Computed values

crystal & space group & functional & cell volume V [Å³] & number of atoms in the cell \\
\hline
Sr₂RhZrO₆ & Fm-3m, no. 225 & r2SCAN & 520.8 & 40 \\